We ran r²SCAN on the (001) surface of Na2Pd3O4 [Immm] (ending in Na over 2 O, from the bulk band edges) (remark: The ionisation energy lies outside the usual range, so it may be wrong) and found that its surface electron affinity is 1.15 eV. We ran HSE on the ordered InAs0.5P0.5 (100) surface [#115] (top layer InP, then InAs, from the bulk band edges) and found that its surface electron affinity is 4.48 eV. We ran r²SCAN on the Sr2Bi2O5 (101) surface [#11] (top layer Bi, then O (out of SrO), 2 O, Bi, Sr (out of SrO), Sr and 2 O, from the bulk band edges) and found that its surface electron affinity is 3.03 eV. We ran HSE on the SiO2 (010) surface [#72] (top layer O, then Si, from the bulk band edges) and found that its surface electron affinity is 2.74 eV. In the lab, SiO2 (amorphous) shows a surface electron affinity of 0.9 eV (298 K). We ran rVV10 on a sheet of PtSSe [#8] (2-layer slab) (remark: doubtful) and found that its surface electron affinity is 4.72 eV. We ran r²SCAN on the (010) surface of SrBi2Ta2O9 [Aea2] (ending in half a plane of O over Bi, from the bulk band edges) and found that its surface electron affinity is 3.27 eV. Measurements on SrBi2Ta2O9 (Cmc21) find a surface electron affinity of 3.4 eV (film, XPS). We ran r²SCAN on the (211) surface of Li6O(PO4)Br [F-43m] (ending in Br (out of O2PBr) over Li, O and 2 Li, from the bulk band edges) and found that its surface electron affinity is 0.96 eV. We ran r²SCAN on the (001) surface of Ti3Ni4Sb4 [I-42m] (ending in 2 Ni over Sb, from the bulk band edges) and found that its surface electron affinity is 3.71 eV. When the (110) surface of LaScF6 [Fm-3m] (ending in 2 F over LaScF2, from the bulk band edges) is calculated with HSE, the surface electron affinity is 3.08 eV. When the In4AlN2As3 (11-20) surface [#160] (film thickness 3.9 Å) is calculated with BLYP, the surface electron affinity is 3.02 eV. When the MnF3 (100) surface [#15] (top layer half a plane of F, then F and Mn, from the bulk band edges) is calculated with HSE, the surface electron affinity is 6.74 eV. When the MgFeF4 (100) surface [#65] (top layer F, then MgFeF2, from the bulk band edges) is calculated with r²SCAN+U, the surface electron affinity is 2.43 eV.